Q: What does r²SCAN give for the (10-13) facet of Ti$_9$O$_2$N$_4$ in P-3c1?
A: The E$_{surf}$ is 2.29 J/m².

Q: What does MACE-MPA-0 (machine-learned potential) give for the (10-10) facet of Sc$_2$HfB$_6$ in P6/mmm (film thickness 14.1 Å)?
A: The E$_{surf}$ is 2.69 J/m².

Task: estimate the r²SCAN result for the (2 1 1) facet of ZrVTc$_2$ in Fm-3m.
Answer: E$_{surf}$ 2.73 J/m²

Task: estimate the r²SCAN result for the (1 1 1) facet of Mg$_6$Si$_2$N in Fm-3m (film thickness 19.5 Å).
Answer: E$_{surf}$ 0.77 J/m²